Simulation summary

- IrPd in P4/mmm: LDA (VWN) (remark: doubtful: it includes the strain energy of another functional's geometry) mixing energy relative to Pd and Ir in the Fm-3m structure 168.5 meV/atom